Within PBEsol+DMFT, hcp Mn (P63/mmc) is found to have a Sommerfeld parameter γ of 4.704 mJ/(mol K²). In experiments on Mn (I-43m), the Sommerfeld coefficient is 14 mJ/(mol K²) (low-temperature calorimetry).
Within PBEsol+DMFT, B2 cobalt monoaluminide (CoAl) is found to have a Sommerfeld parameter γ of 2.120 mJ/(mol K²).